First-principles data

UNiCu4 (F-43m)
functional: r2SCAN meta-GGA
conventional cell volume: 324.7 Å³
number of atoms in the cell: 24

Lu2Fe2In (No. 127)
functional: DFT (PBE)
conventional cell volume (Z = 2): 196.9 Å³